Computed values

Ba2AlSbO6 in Fm-3m, cubic, calculated at 300 K
functional: r²SCAN
cubic forces at classical thermal displacements percent of harmonic: 14
four phonon percent of heat carrying phonons scattering: 5
tunnelling percent of conductivity: 5

InAlVF6 in P312, trigonal, calculated at 300 K
functional: r²SCAN+U
cubic forces at classical thermal displacements percent of harmonic: 18
four phonon percent of heat carrying phonons scattering: 26
tunnelling percent of conductivity: 17

MnAl2Te4 in I-42m, at 600 K
functional: r²SCAN+rVV10
cubic forces at classical thermal displacements percent of harmonic: 27
four phonon percent of heat carrying phonons scattering: 20
tunnelling percent of conductivity: 3

Sn(IO3)4 in P-1, triclinic, calculated at 300 K
functional: r²SCAN+rVV10
cubic forces at classical thermal displacements percent of harmonic: 16
four phonon percent of heat carrying phonons scattering: 22
tunnelling percent of conductivity: 19

CeMo6S8 in R-3, rhombohedral, calculated at 300 K
functional: r²SCAN
cubic forces at classical thermal displacements percent of harmonic: 14
four phonon percent of heat carrying phonons scattering: 10
tunnelling percent of conductivity: 4

Mg2GaTaN4 in Pmn21, orthorhombic, calculated at 600 K
functional: r²SCAN
cubic forces at classical thermal displacements percent of harmonic: 20
four phonon percent of heat carrying phonons scattering: 5
tunnelling percent of conductivity: 1

C40 CrSi2, calculated at 600 K
functional: r²SCAN
cubic forces at classical thermal displacements percent of harmonic: 15
four phonon percent of heat carrying phonons scattering: 10
tunnelling percent of conductivity: 4

MgMn3Te4 in P-4m2, tetragonal, calculated at 300 K
functional: r²SCAN+rVV10
cubic forces at classical thermal displacements percent of harmonic: 25
four phonon percent of heat carrying phonons scattering: 38
tunnelling percent of conductivity: 1

YInSe3 in P3m1, trigonal, calculated at 600 K
functional: r²SCAN+rVV10
cubic forces at classical thermal displacements percent of harmonic: 28
four phonon percent of heat carrying phonons scattering: 18
tunnelling percent of conductivity: 3

Sr3Mn2TiO9 in P-3m1, at 300 K
functional: r²SCAN+U
cubic forces at classical thermal displacements percent of harmonic: 14
four phonon percent of heat carrying phonons scattering: 11
tunnelling percent of conductivity: 12

CuFeCr4Se4S4 in F-43m, cubic, calculated at 300 K
functional: r²SCAN
cubic forces at classical thermal displacements percent of harmonic: 17
four phonon percent of heat carrying phonons scattering: 7
tunnelling percent of conductivity: 2

GaAlSb2 in I-42d, tetragonal, calculated at 300 K
functional: r²SCAN+rVV10
cubic forces at classical thermal displacements percent of harmonic: 17
four phonon percent of heat carrying phonons scattering: 19
tunnelling percent of conductivity: 0.00

Ti2AlN MAX phase, calculated at 600 K
functional: r²SCAN
cubic forces at classical thermal displacements percent of harmonic: 18
four phonon percent of heat carrying phonons scattering: 17
tunnelling percent of conductivity: 1

CuAlGeTe4 in I-4, tetragonal, calculated at 300 K
functional: r²SCAN+rVV10
cubic forces at classical thermal displacements percent of harmonic: 19
four phonon percent of heat carrying phonons scattering: 9
tunnelling percent of conductivity: 1

cubic perovskite BaNbO3 in Pm-3m, cubic, calculated at 600 K
functional: r²SCAN
cubic forces at classical thermal displacements percent of harmonic: 18
four phonon percent of heat carrying phonons scattering: 6
tunnelling percent of conductivity: 4

ZnCoP2O7 in P21/c, monoclinic, calculated at 600 K
functional: r²SCAN+U
cubic forces at classical thermal displacements percent of harmonic: 19
four phonon percent of heat carrying phonons scattering: 17
tunnelling percent of conductivity: 41